First-principles data

r2SCAN+rVV10 run on CuGeInSe₄ (#82), at 600 K finished: lattice thermal conductivity (a) = 1.8 W/(m K), lattice thermal conductivity (b) = 1.8 W/(m K), lattice thermal conductivity (c) = 2.8 W/(m K)
r2SCAN+U run on Ag₆CoF₁₂ (#2) finished: bulk modulus = 68 GPa
r2SCAN run on Cd₃Nb (#221) finished: colour CIELAB (L*) = 72, colour CIELAB (a*) = -5, colour CIELAB (b*) = 1, colour CIELAB (C*) = 5
PBEsol+D3(BJ) run on GeHgRb₂Se₄ (#121), -0.5% biaxial strain in the (100) plane finished: energy relative to the unstrained cell = 0.301 meV/atom, mean in-plane stress, positive in tension = -0.335 GPa